First-principles data

tetragonal InY$_{3}$Te$_{6}$ [No. 141] | r2SCAN meta-GGA | net magnetic moment 0.00 μB/atom
GdMnCu4 [Cmmm] | r2SCAN meta-GGA (remark: the magnetic order is undecided) | net magnetic moment 0.00 μB/atom
orthorhombic Co$_{3}$W [No. 59] | r2SCAN meta-GGA | net magnetic moment 0.00 μB/atom
monoclinic Fe$_{5}$Mo [No. 12], on the lattice of MoCr5 | r2SCAN meta-GGA (remark: doubtful) | net magnetic moment 1.87 μB/atom
tetragonal GaHg$_{2}$LiS$_{4}$ [No. 121] | r2SCAN meta-GGA | net magnetic moment 0.00 μB/atom
tetragonal NiPt$_{2}$W [No. 123] | HSE06 hybrid DFT | net magnetic moment 0.51 μB/atom
trigonal Pu$_{2}$CeBa$_{3}$O$_{9}$ [No. 164] | r2SCAN+U | net magnetic moment 0.00 μB/atom
monoclinic InAu$_{4}$Ag [No. 12] | r2SCAN meta-GGA | net magnetic moment 0.00 μB/atom